DFT results

With DFT-LDA, we obtain for RbBr (Pm-3m) a volume of the unit cell (Z = 1) of 62.31 Å³.

Calculations on BaMgO4 (C2) with HSE06 hybrid DFT yield a volume of the unit cell (Z = 2) of 161.9 Å³.

With DFT (PBEsol), we obtain for triclinic copper(II) tungstate (P-1) a cell volume V of 132.5 Å³ and a number of atoms in the cell of 12.

Calculations on Ca4RhZn (C2/c) with r2SCAN meta-GGA yield a unit cell volume (Z = 4) of 699.8 Å³ and a volume per atom of 29.16 Å³.

Calculations on FeB (Pnma) with PET-OMat-S (machine-learned potential) yield a unit cell volume of 63.75 Å³ and a number of atoms in the cell of 8.

Calculations on Ni2Se (Cmcm) with DFT-LDA yield a unit cell volume (12 atoms) of 171.9 Å³.

With MACE-MPA-0 (machine-learned potential), we obtain for Hf4Zr2InBi2 (Amm2) a volume of the conventional unit cell (18 atoms) of 414.5 Å³.

Calculations on LiMgAlO3 (C2/m) with HSE06 hybrid DFT yield a volume of the unit cell of 201.1 Å³ and a number of formula units Z of 4.

Calculations on Ca4Zr4SnGe7O28 (P1) with r2SCAN meta-GGA yield a conventional cell volume of 599.3 Å³, a number of formula units Z of 1 and a volume per atom of 13.62 Å³.

With r2SCAN meta-GGA, we obtain for HfTeO5 (C2/c) a volume of the unit cell (28 atoms) of 349.4 Å³.

Calculations on Nb4Ni3Ir5 (Pm) with SevenNet-0 (machine-learned potential) yield a conventional cell volume (Z = 1) of 178.4 Å³.

With HSE06+D3(BJ), we obtain for ZrTi3Te8 (R-3m) a unit cell volume (hexagonal axes) of 948.3 Å³ and a number of formula units Z of 3.

Calculations on CaB6 (calcium hexaboride) (Pm-3m) with PET-MAD-S 1.6 (machine-learned potential) yield a cell volume (7 atoms) of 70.36 Å³.

Calculations on SrMg2Pb2 (I4/mmm) with HSE06 hybrid DFT yield a conventional cell volume of 308.1 Å³ and a number of atoms in the cell of 10.

Calculations on CaTiN2 (I-42d) with MS1 yield a cell volume V of 233.8 Å³, a number of atoms in the cell of 16 and a volume per atom of 14.62 Å³.

With HSE06 hybrid DFT, we obtain for TlGeSbBr6 (P312) a unit cell volume of 336.0 Å³ and a number of formula units Z of 1.

With r²SCAN+D4, we obtain for WOS (R3m) a volume of the unit cell (hexagonal axes) of 130.0 Å³, a number of formula units Z of 3 and a volume per atom of 14.44 Å³.

Calculations on Ba4Bi3ZnO12 (Im-3m) with r2SCAN meta-GGA yield a cell volume V of 613.6 Å³ and a number of formula units Z of 2.

With r2SCAN meta-GGA, we obtain for Ni2CuGa4 (I4/mmm) a unit cell volume of 189.9 Å³ and a number of atoms in the cell of 14.

With r²SCAN+rVV10, we obtain for Rb2Sn2S3 (I2_13) a conventional cell volume of 983.9 Å³ and a number of formula units Z of 4.

With r²SCAN+rVV10, we obtain for Be9Si3N10 (Pm) a cell volume (Z = 1) of 167.4 Å³ and a volume per atom of 7.610 Å³.

With HSE06 hybrid DFT, we obtain for CaAg2P (Cm) a unit cell volume (Z = 2) of 182.1 Å³ and a volume per atom of 22.77 Å³.

Calculations on EuMg5 (F-43m) with MACE-MPA-0 (machine-learned potential) yield a cell volume of 631.5 Å³ and a number of formula units Z of 4.

With DFT (PBEsol), we obtain for K2NiF4-type potassium tetrafluoromanganate(II) a unit cell volume (Z = 2) of 227.2 Å³.

With PET-OMat-S (machine-learned potential), we obtain for CuZr (Cm) a unit-cell volume (16 atoms) of 279.7 Å³.

Calculations on C5H5Br5 (P2_1/c) with r²SCAN+rVV10 yield a cell volume of 961.8 Å³ and a number of atoms in the cell of 60.

With DFT (PBEsol), we obtain for Na2Mg2PSb (P4mm) a cell volume of 144.3 Å³ and a number of formula units Z of 1.

With r2SCAN meta-GGA, we obtain for Ba3WInP4 (I4/mcm) a unit-cell volume of 1042 Å³ and a number of formula units Z of 4.

Calculations on W3MoS2Se6 (Pm) with DFT-LDA yield a volume of the conventional unit cell of 230.4 Å³, a number of formula units Z of 1 and a volume per atom of 19.20 Å³.

With r²SCAN+SOC, we obtain for InGaNBi (Pmn2_1) a conventional cell volume (Z = 2) of 178.4 Å³.

Calculations on brownmillerite-type dicalcium aluminate with r2SCAN meta-GGA yield a conventional cell volume of 406.1 Å³, a number of formula units Z of 4 and a volume per atom of 11.28 Å³.

Calculations on SnPtS2TeSe (C2/m) with r²SCAN+D3(BJ) yield a cell volume V of 579.2 Å³, a number of atoms in the cell of 24 and a volume per atom of 24.13 Å³.